First-principles data

HoErCBr2 [P3m1] was studied in r²SCAN+rVV10, where its in-plane (ab) electron effective mass equals 0.35 m_e and its me*[001] equals 2.4 m_e.

tetragonal RuRhPt4 [P4/mmm] was studied in r2SCAN, where its NN Ru–Pt separation equals 2.70 Å, its shortest Pt–Pt bond length equals 2.74 Å and its shortest Rh–Rh bond length equals 2.74 Å.

rhombohedral CoGe(BO3)2 [R-3] (T = 600 K) was studied in r²SCAN+U, where its lattice thermal conductivity along the a axis equals 10 W/mK, its phonon thermal conductivity along b equals 10 W/mK and its lattice thermal conductivity along [001] equals 7.1 W/mK.

Within r2SCAN, orthorhombic LiYb2Pt2 [Immm] is found to have a magnetic moment per atom of 0.00 μ_B/atom.